At the r2SCAN+SOC level, NbMo (C2/m) shows a unit cell volume of 200.7 Å³ and a number of atoms in the cell of 12.

At the r2SCAN level, ZnAl₂O₄ spinel (Fd3̄m) shows a conventional cell volume (Z = 8) of 527.0 Å³.

At the PET-OMat-S (machine-learned potential) level, alpha-ZnP₂ shows a cell volume of 485.1 Å³ and a number of atoms in the cell of 24.

According to MACE-MPA-0 (machine-learned potential), trigonal RuCo (P3m1) has a unit cell volume of 100.5 Å³, a number of atoms in the cell of 8 and a volume per atom of 12.56 Å³.

According to MACE-MPA-0 (machine-learned potential), orthorhombic SnGeO₄ (Cmmm) has a cell volume V of 133.5 Å³ and a number of atoms in the cell of 12.

At the HSE06 level, tetragonal La₂HgO₂Te₂ (P4₂/nmc) shows a cell volume (14 atoms) of 350.8 Å³.

According to HSE06, orthorhombic La₄Au₃Ge (Pmm2) has a unit cell volume of 223.6 Å³, a number of formula units Z of 1 and a volume per atom of 27.95 Å³.

At the OFR2 level, orthorhombic Ni₅Al₃ (Cmmm) shows a cell volume (Z = 2) of 180.4 Å³ and a volume per atom of 11.27 Å³.

At the r2SCAN+D3(BJ) level, hexagonal TiTe₂ (P6₃mc) shows a volume of the unit cell (6 atoms) of 164.9 Å³ and a volume per atom of 27.49 Å³.

According to MACE-MPA-0 (machine-learned potential), MnFe2Rh (I4/mmm) has a volume of the conventional unit cell of 100.5 Å³, a number of formula units Z of 2 and a volume per atom of 12.56 Å³.

According to PBEsol, orthorhombic Sc₂Ni₂Zn (Immm) has a unit cell volume (10 atoms) of 153.5 Å³ and a volume per atom of 15.35 Å³.

According to PBEsol, PdAu3 (I4/mmm) has a cell volume (8 atoms) of 130.5 Å³.

According to PBE, tetragonal Be₁₂Ni (I4/mmm) has a unit cell volume (Z = 2) of 213.4 Å³.

According to r2SCAN+rVV10, trigonal GaAl₃N₃P (P3m1) has a unit cell volume (Z = 1) of 106.4 Å³ and a volume per atom of 13.30 Å³.

According to r2SCAN, trigonal Be₃Zn₃S₄Te₂ (P3m1) has a conventional cell volume of 236.4 Å³ and a number of atoms in the cell of 12.

According to r2SCANh, orthorhombic TaNbO₅ (Pnma) has a unit-cell volume of 496.4 Å³ and a number of atoms in the cell of 28.

At the r2SCAN level, orthorhombic HfZr₂Ga₄ (Immm) shows a volume of the conventional unit cell (14 atoms) of 258.4 Å³.

According to AM05, tetragonal LaRu₂BGe₂ (P4/mmm) has a unit cell volume (6 atoms) of 95.92 Å³.

At the r2SCAN level, triclinic Bi₈PtSi₇O₂₈ (P1) shows a cell volume of 609.8 Å³, a number of formula units Z of 1 and a volume per atom of 13.86 Å³.

At the PET-OMat-S (machine-learned potential) level, orthorhombic Al₄AsSb₃ (Cmmm) shows a unit cell volume of 343.1 Å³ and a number of atoms in the cell of 16.

According to PBE, tetragonal GaInN₂ (P4/nmm) has a cell volume V of 92.29 Å³ and a number of atoms in the cell of 8.

At the PBEsol level, monoclinic Y₂TaNbO₈ (C2) shows a unit cell volume of 289.8 Å³, a number of formula units Z of 2 and a volume per atom of 12.07 Å³.

According to HISS+SOC, Ta4WRu3 (P4/mmm) has a unit-cell volume of 126.2 Å³, a number of formula units Z of 1 and a volume per atom of 15.78 Å³.

According to r2SCAN, tetragonal Ba₂Y₅Mg₆ (P4/mmm) has a conventional cell volume of 413.4 Å³, a number of atoms in the cell of 13 and a volume per atom of 31.80 Å³.